DFT-r2SCAN gives Nd2Zr2O7 [Fd-3m] a ΔEf of -3.75 eV/atom. As measured, Nd2Zr2O7 (Fd-3m) has a formation enthalpy of -967.24 kcal/mol (298 K). r2SCAN + SOC gives YWN₃ [No. 40] a Seebeck coefficient α at 900 K without doping of -233 uV/K. DFT-r2SCAN gives Hf₃Zr₂N₄ [No. 12] a ΔEf of -1.73 eV/atom. DFT-HSE06 predicts that BaCaAg₂As₂ [No. 164] (ε_[11-20] = -0.75%, uniaxial) has a lattice parameter a of 4.559 Å, a c of 8.347 Å, a ρ_calc of 6.033 g/cm³, a mean nearest-neighbour (NN) spacing of 2.853 Å, a shortest As–X distance (X in the first shell) of 2.628 Å and a largest As–ligand distance in the first coordination shell of 2.636 Å. r2SCAN shifted to the HSE06 gap gives Na₂Mn₂S₃ [No. 15] an index of refraction for a-polarized light (589 nm) of 2.17, a RI (λ = 589 nm, ⊥ ab plane) of 2.21 and a real part of the refractive index for E ∥ b at 589 nm of 2.26. SevenNet-l3i5 (machine-learned potential) gives LaCoAl₄Ge₂ [No. 166] a bulk elastic modulus of 86 GPa. DFT-r2SCAN predicts that aurostibite (gold diantimonide) has a mean onsite force constant of the gold atoms of 109 N/m and a mean onsite force constant of the antimony atoms of 107 N/m. r2SCAN+rVV10 gives neutral Pd on the Se site (site 3 of 3) in Ta₂PdSe₆ [No. 12] (supercell of 27 atoms) (remark: doubtful: the average over energy may be far from the value at the Fermi level itself, and can even change the other way) an electronic density of states near the Fermi level (within about 0.4 eV) of 0.189 states/eV per atom. DFT-r2SCAN predicts that a (10-14)-oriented surface of Sc₂BiSe [No. 166] (terminated by Sc over BiSe) has a surface energy σ of 0.45 J/m². DFT-r2SCAN predicts that Fe₂CoCuN [No. 123] has an average interband ε₂ between 800 and 2500 nm of 25. r2SCAN+rVV10 gives I41/amd YVO4(100) on R-3m RbHoS2(0001) a separation work of 0.314 J/m², a shortest nearest-neighbor distance across the interface of 2.91 Å and an interface dipole of 2.86 eV. PBEsol+DMFT gives CaPdNiP2 [I-4m2] (+1.2% uniaxial strain along [001]) a largest lasting magnetic moment of any d shell in the paramagnetic regime of 0.103 μ_B, a max. instantaneous d moment of 0.973 μ_B and a QP mass enhancement of 1.246. DFT-r2SCAN gives Au2GeBi [R-3m] a volume of 22.1 Å^3/atom. DFT-r2SCAN predicts that L12 NbZn₃ has an intensity reflection coefficient at 450 nm of 40 %, an intensity reflection coefficient at 550 nm of 36 %, an intensity reflection coefficient at 633 nm of 37 % and an intensity reflection coefficient at 650 nm of 39 %. r2SCAN shifted to the HSE06 gap predicts that La₂MgNbO₆ [No. 14] has a static refractive index n(0) of 2.25, an electronic part of the relative permittivity (εel) of 5.07, an index of refraction n for 589 nm light of 1.72, a static electronic birefringence of 0.108, a birefringence value (Δn) at λ = 589 nm of 0.324 and a lowest photon energy with direct absorption coefficient α_dir ≥ 1 μm⁻¹ of 1.75 eV. DFT-r2SCAN gives Ti₂VFe₃ [No. 123] a density of states at the Fermi level of 0.59 per eV per atom.